First-principles data

| compound | symmetry | system | functional | remark | valence band maximum below the vacuum level [eV] |
|---|---|---|---|---|---|
| (01-12) RhFe3Zn2O8 surface | R-3m | outermost layer a half-occupied layer of Zn, subsurface 2 O, from the bulk band edges | r2SCAN+U | - | 5.30 |
| (102) BeCu2SiS4 surface | I-42m | outermost layer BeCu2SiS4, subsurface BeCu2SiS4, from the bulk band edges | r²SCAN | - | 5.47 |
| ZrO2 | C2/m | (100) surface | r²SCAN | - | 7.64 |
| (010) double perovskite RuCoY2O6 surface | - | outermost layer 2 O, subsurface Y, from the bulk band edges | HSE | - | 5.60 |
| (001) CuBaAs surface | P2_13 | 6.6 Å film | LDA | - | 3.08 |
| Ba2GeSe2S2 | P21/m | (10-1) surface, ending in Ba over S, from the bulk band edges | HSE | - | 4.43 |
| (11-1) monoclinic silver orthovanadate surface | - | - | r²SCAN | - | 5.75 |
| PtNi2F8 | - | slab model of the (001) surface, about 8 Å thick (on the ordered crystal's own axes) | HISS | not the ground state | 9.85 |
| (001) Cu3POSe3 surface | Cm | outermost layer a half-occupied layer of Cu, subsurface 2 Se, from the bulk band edges | r²SCAN | - | 4.33 |
| Ag2InAlTe4 | I-4 | (001) surface, ending in half a plane of AgIn over 2 Te, from the bulk band edges | r2SCAN+rVV10 | - | 5.62 |
| NdBi2O4Cl | P4/mmm | (001) surface, ending in half a plane of Cl over Bi, from the bulk band edges | r²SCAN | 4f levels left out | 7.08 |
| (100) SnBeAg2S4 surface | I-4 | outermost layer S, subsurface S, from the bulk band edges | HSE | - | 7.27 |
| (110) barium cobalt vanadate surface | I4_1/acd | outermost layer a half-occupied layer of Ba2Co2, subsurface 2 O, from the bulk band edges | HSE | - | 5.95 |
| ordered Hf0.8Zr0.2Se2 | - | two-dimensional crystal, +3% biaxial strain in its plane | r²SCAN | - | 6.22 |
| (100) KSnC2O4F surface | P2_1/c | outermost layer Sn, subsurface O, from the bulk band edges | HSE | - | 6.16 |
| Ca2P2S6 | P21/c | (011) surface, ending in CaS over 4 S, from the bulk band edges | HSE | - | 6.51 |
| (111) ZrHf2Mg3N6 surface | C2/m | outermost layer MgHfN2, subsurface MgZrN2, from the bulk band edges | HSE | - | 4.84 |
| (001) alpha-caesium perrhenate surface | I4_1/amd | 11.0 Å film | GGA-PBEsol | - | 7.45 |
| Ge4SeS3 | P-1 | (1-12) surface, ending in SeS over 2 S, from the bulk band edges | HSE | - | 5.53 |
| (0001) Mo2WSe2S4 surface | P3m1 | outermost layer Se, subsurface Mo, Se, S and W, from the bulk band edges | r2SCAN+rVV10 | - | 5.37 |
| (0001) Mg2SrAs2 surface | P-3m1 | outermost layer Mg, subsurface As, from the bulk band edges | HSE | - | 4.12 |
| LiAuH2 | R-3m | (11-20) surface, 11.0 Å film | HSE12 | - | 5.38 |
| (11-20) ordered BeTe0.25Se0.75 surface | P3m1 | - | r2SCAN+rVV10 | - | 5.35 |
| (100) BiRbCs2F6 surface | Fm-3m | outermost layer RbBiF4, subsurface F, from the bulk band edges | HSE | - | 5.00 |
| cadmium dibromide | - | two-dimensional crystal, +2% uniaxial strain in its plane, at right angles to a shortest lattice vector | HSE | - | 7.99 |
| (0001) ordered W0.5Mo0.5Se2 surface | P-6m2 | outermost layer Se, subsurface W, from the bulk band edges | r2SCAN+rVV10 | - | 5.09 |
| 2H-YCuO2 | P63/mmc | (21-30) surface, ending in CuO2 over 2 Y, from the bulk band edges | r²SCAN | - | 4.45 |
| (010) IrSr3O6 surface | P2_1/c | outermost layer O, subsurface O and SrO, from the bulk band edges | r²SCAN | - | 5.19 |
| (001) AlIn2As3 surface | I-4m2 | outermost layer a half-occupied layer of In, subsurface As and In, from the bulk band edges | r2SCAN+rVV10 | - | 4.73 |
| (10-14) DyKO2 surface | R-3m | - | r²SCAN | 4f levels left out | 4.03 |
| (100) AlLiSiTe4 surface | I-4 | - | r²SCAN | - | 5.44 |
| (111) half-Heusler PtGdSb surface | - | outermost layer Gd, subsurface Pt, from the bulk band edges | r²SCAN | - | 2.69 |